DFT results

With HSE, we obtain for trigonal Mg3Ir2ZnSi2 (P3m1, #156) a unit-cell volume of 128.0 Å³ and a number of formula units Z of 1. Calculations on orthorhombic Na2CdHfSe2Te2 (Fmm2, #42) with MACE-MPA-0 (machine-learned potential) yield a conventional cell volume (Z = 4) of 1139 Å³ and a volume per atom of 35.59 Å³. With GGA-PBEsol, we obtain for tetragonal Zr3MoRu2 (P4/mmm, #123) a cell volume (Z = 1) of 103.5 Å³. With r2SCAN+rVV10, we obtain for tetragonal YBi2O4I (P4/mmm, #123) a unit cell volume (8 atoms) of 145.4 Å³ and a volume per atom of 18.17 Å³. With GGA-PBEsol, we obtain for orthorhombic WIrO4 (Cmmm, #65) a volume of the unit cell (Z = 2) of 131.4 Å³. With EAM (force field), we obtain for Ni3PtAl8 (Pm-3m) a unit cell volume (12 atoms) of 203.8 Å³ and a volume per atom of 16.98 Å³. With r2SCAN+U, we obtain for NiSc2O5 (P21/m) a volume of the conventional unit cell of 176.6 Å³ and a number of atoms in the cell of 16. With r²SCAN, we obtain for tetragonal ordered Sc0.5Al0.5N (P4/nmm, #129) a cell volume V of 80.13 Å³, a number of atoms in the cell of 8 and a volume per atom of 10.02 Å³. With optPBE-vdW, we obtain for tetragonal ScMn2P2 (I4/mmm, #139) a unit cell volume of 135.3 Å³ and a number of atoms in the cell of 10. Calculations on Zn3GaAl4 (R-3m) with GGA-PBEsol yield a unit-cell volume (hexagonal axes, 24 atoms) of 373.2 Å³ and a volume per atom of 15.55 Å³. Calculations on monoclinic BiTaO3S (P21/m, #11) with GGA-PBE yield a unit cell volume (12 atoms) of 212.0 Å³. Calculations on BSi2As (I-42d) with optB86b-vdW yield a conventional cell volume (16 atoms) of 263.0 Å³. Calculations on Ba3CaHf2O8 (P-3m1) with SevenNet-l3i5 (machine-learned potential) yield a conventional cell volume of 259.5 Å³ and a number of formula units Z of 1. With PET-OMat-S (machine-learned potential), we obtain for monoclinic PbGe3Te4 (Cm, #8) a volume of the conventional unit cell of 486.7 Å³, a number of atoms in the cell of 16 and a volume per atom of 30.42 Å³. With GGA-PBE, we obtain for monoclinic Al3AgSn (Cm, #8) a unit-cell volume (Z = 2) of 195.5 Å³ and a volume per atom of 19.55 Å³. Calculations on rhombohedral ordered In0.75Ga0.25Se0.75S0.25 (R3m, #160) with rev-vdW-DF2 yield a volume of the unit cell (hexagonal axes) of 678.0 Å³ and a number of atoms in the cell of 24.